First-principles data

At the r2SCAN+D4 level, Li3Ti4(N3)N6 (C2/m) shows a cell volume V of 304.3 Å³, a number of atoms in the cell of 32 and a volume per atom of 9.510 Å³.

At the HSE06 level, BeHg4S3Te2 (R3m) shows a cell volume V (hexagonal axes, 30 atoms) of 808.9 Å³.

According to PET-OMat-S (machine-learned potential), GeSi7C8 (P3m1) has a cell volume V of 171.1 Å³ and a number of formula units Z of 1.

According to r2SCAN, SrCaY2Co2Ru2Si4 (P4mm) has a cell volume V of 504.5 Å³ and a number of formula units Z of 2.